Simulation summary

Q: What does r2SCAN+rVV10 give for Nb2Se4Te2V in P3m1?
A: The magnitude of the spin contribution to the niobium magnetic moment in the presence of SOC is 0.55 Bohr magnetons, the magnitude of the spin contribution to the vanadium magnetic moment in the presence of SOC is 1.18 Bohr magnetons and the total spin magnetization with SOC is 0.73 μB per formula unit.

Q: What does r2SCAN+rVV10 give for CrSe6Sn2Tl3 in C2/m?
A: The magnitude of the spin contribution to the chromium magnetic moment in the presence of SOC is 2.78 Bohr magnetons and the total spin magnetization with SOC is 2.17 μB per formula unit.

Q: What does r2SCAN+U give for F6FeNiTl2 in I4/mmm?
A: The magnitude of the spin contribution to the nickel magnetic moment in the presence of SOC is 1.74 Bohr magnetons, the magnitude of the spin contribution to the iron magnetic moment in the presence of SOC is 3.44 Bohr magnetons and the total spin magnetization with SOC is 2.00 μB per formula unit.

Task: estimate the r2SCAN+rVV10 result for FeSe5Ta2 in Cmcm.
Answer: magnitude of the spin contribution to the iron magnetic moment in the presence of SOC 2.37 Bohr magnetons

Q: What does DFT-r2SCAN give for AcBrN2Pu in P21/m?
A: The magnitude of the spin contribution to the plutonium magnetic moment in the presence of SOC is 3.34 Bohr magnetons.

Task: estimate the r2SCAN+U result for ilmenite-type manganese metastannate.
Answer: magnitude of the spin contribution to the manganese magnetic moment in the presence of SOC 4.21 Bohr magnetons

Task: estimate the r2SCAN+rVV10 result for BaPdPuSe3 in Cmcm.
Answer: magnitude of the spin contribution to the palladium magnetic moment in the presence of SOC 0.27 Bohr magnetons and magnitude of the spin contribution to the plutonium magnetic moment in the presence of SOC 4.25 Bohr magnetons

Task: estimate the r2SCAN+U result for BiCa2CrO6 in P21/m.
Answer: magnitude of the spin contribution to the chromium magnetic moment in the presence of SOC 2.44 Bohr magnetons

Task: estimate the DFT-r2SCAN result for Ag3PuI2F6 in C2/m.
Answer: magnitude of the spin contribution to the plutonium magnetic moment in the presence of SOC 2.65 Bohr magnetons

Q: What does DFT-r2SCAN give for Cs2K3IrO6 in C2/m?
A: The magnitude of the spin contribution to the iridium magnetic moment in the presence of SOC is 0.68 Bohr magnetons.

Q: What does DFT-r2SCAN give for NpO6Rb2Y2 in C2/m?
A: The magnitude of the spin contribution to the neptunium magnetic moment in the presence of SOC is 2.45 Bohr magnetons.

Task: estimate the DFT-r2SCAN result for IrMnZr in Imma.
Answer: magnitude of the spin contribution to the manganese magnetic moment in the presence of SOC 3.16 Bohr magnetons

Task: estimate the DFT-r2SCAN result for Nb2O8Pu in C2/m.
Answer: magnitude of the spin contribution to the plutonium magnetic moment in the presence of SOC 1.55 Bohr magnetons and total spin magnetization with SOC 1.90 μB per formula unit

Task: estimate the r2SCAN+U result for GeHfMoO6 in P42nm.
Answer: magnitude of the spin contribution to the molybdenum magnetic moment in the presence of SOC 1.12 Bohr magnetons

Q: What does DFT-r2SCAN give for PuOF2 in C2/c?
A: The magnitude of the spin contribution to the plutonium magnetic moment in the presence of SOC is 3.41 Bohr magnetons and the total spin magnetization with SOC is 3.85 μB per formula unit.

Task: estimate the DFT-r2SCAN result for Cs6NpO6 in R-3.
Answer: magnitude of the spin contribution to the neptunium magnetic moment in the presence of SOC 0.97 Bohr magnetons and total spin magnetization with SOC 0.95 μB per formula unit

Task: estimate the r2SCAN+rVV10 result for AgCl8Na2Pb in P-1.
Answer: magnitude of the spin contribution to the silver magnetic moment in the presence of SOC 0.38 Bohr magnetons

Task: estimate the DFT-r2SCAN result for Cu3O12Te2Zn3 in I213.
Answer: magnitude of the spin contribution to the copper magnetic moment in the presence of SOC 0.68 Bohr magnetons

Q: What does r2SCAN+U give for Cl4I2Rb2U in I4/mmm?
A: The magnitude of the spin contribution to the uranium magnetic moment in the presence of SOC is 1.73 Bohr magnetons and the total spin magnetization with SOC is 1.88 μB per formula unit.

Q: What does DFT-r2SCAN give for LiMnNpO6 in P42nm?
A: The magnitude of the spin contribution to the manganese magnetic moment in the presence of SOC is 2.43 Bohr magnetons.

Task: estimate the r2SCAN+U result for Ac3CoO9Zn2 in P-3m1.
Answer: magnitude of the spin contribution to the cobalt magnetic moment in the presence of SOC 1.13 Bohr magnetons

Task: estimate the r2SCAN+U+rVV10 result for PbMnInBr5 in C2/c.
Answer: magnitude of the spin contribution to the manganese magnetic moment in the presence of SOC 4.43 Bohr magnetons

Task: estimate the r2SCAN+rVV10 result for Cs2HgNp3S8 in R3m.
Answer: magnitude of the spin contribution to the neptunium magnetic moment in the presence of SOC 2.37 Bohr magnetons, magnitude of the spin contribution to the sulfur magnetic moment in the presence of SOC 0.14 Bohr magnetons and total spin magnetization with SOC 6.64 μB per formula unit

Q: What does r2SCAN+U give for FrNiO9P3 in R32?
A: The magnitude of the spin contribution to the nickel magnetic moment in the presence of SOC is 1.75 Bohr magnetons.